- praseodymium phosphide (PrP₅) [P2₁/m]: DFT-r2SCAN (remark: 4f moments left out) M_tot per f.u. 0.00 Bohr magnetons
- intermetallic Nb₅MoRhGa [Pmm2]: DFT-PBE M_tot per f.u. 0.00 Bohr magnetons
- (CH₄O)(Cl₂) [P2₁]: r2SCAN+D4 M_tot per f.u. 0.00 Bohr magnetons
- ScCu4In [F-43m]: DFT-r2SCAN M_tot per f.u. 0.00 Bohr magnetons
- CoMnO3 [R-3]: DFT-PBEsol M_tot per f.u. 0.00 Bohr magnetons
- KNa(IO₃)₂ [Pc]: DFT-r2SCAN M_tot per f.u. 0.00 Bohr magnetons
- calcium cadmium antimonide (CaCd₂Sb₂) [P3̄m1]: r2SCAN+rVV10 M_tot per f.u. 0.00 Bohr magnetons
- intermetallic HfNiAl [P6̄2c]: DFT-r2SCAN M_tot per f.u. 0.00 Bohr magnetons
- intermetallic FePd₆Au [P4/mmm]: DFT-r2SCAN M_tot per f.u. 5.29 Bohr magnetons
- strontium lanthanum nickel oxide (SrLaNi₂O₆) [Fm3̄m]: r2SCANh (remark: the magnetic order is undecided) M_tot per f.u. 1.0 Bohr magnetons
- praseodymium nickel germanide (PrNiGe₂) [Cmcm]: DFT-r2SCAN (remark: 4f moments left out) M_tot per f.u. 0.00 Bohr magnetons
- molybdenum telluride (MoTe₂) [Pa3̄]: AM05 (remark: another spin order may be lower) M_tot per f.u. 1.97 Bohr magnetons
- intermetallic MnPtBe₂ [F4̄3m]: DFT-r2SCAN M_tot per f.u. 3.46 Bohr magnetons
- intermetallic IrCo₂Al [P4/mmm]: DFT-PBEsol (remark: doubtful; another spin order may be lower) M_tot per f.u. 0.72 Bohr magnetons
- intermetallic CoFe [Cmmm]: DFT-PBEsol M_tot per f.u. 4.37 Bohr magnetons
- barium praseodymium niobium oxide (Ba₂PrNbO₆) [P2₁/c]: DFT-r2SCAN (remark: 4f moments left out) M_tot per f.u. 0.00 Bohr magnetons
- MnSeSN3Cl2 [P-1]: vdW-DF (remark: another spin order may be lower) M_tot per f.u. 2.0 Bohr magnetons
- Ti6Al2H [P-3m1]: DFT-r2SCAN M_tot per f.u. 0.00 Bohr magnetons
- barium plutonium technetium oxide (Ba₂PuTcO₆) [Fm3̄m]: r2SCAN+U M_tot per f.u. 0.00 Bohr magnetons
- intermetallic MnNiSn₄ [P4/mmm]: SCAN (remark: not the ground state) M_tot per f.u. 3.73 Bohr magnetons
- V3PdCd8 [P4/mmm]: DFT-r2SCAN (remark: not the ground state) M_tot per f.u. 9.79 Bohr magnetons
- Sr4Au7Sn9 [P-4m2]: DFT-r2SCAN M_tot per f.u. 0.00 Bohr magnetons
- titanium zinc germanide (TiZn₂Ge) [P4/mmm]: DFT-r2SCAN M_tot per f.u. 0.00 Bohr magnetons
- potassium nickel vanadium fluoride (K₂NiVF₆) [Fm3̄m]: r2SCAN+U M_tot per f.u. 5.0 Bohr magnetons